Calculated properties

[r2SCAN] SnGa8In3 (space group #156): real permittivity ε′ at 633 nm = -55, ε″(633 nm) = 17